Calculated properties

1. orthorhombic Ti4FeMgO10 (space group No. 38): r2SCAN+U conventional cell volume 368.3 Å³, number of formula units Z 2
2. tetragonal AuTa3 (space group No. 123): r2SCAN conventional cell volume 71.18 Å³, number of formula units Z 1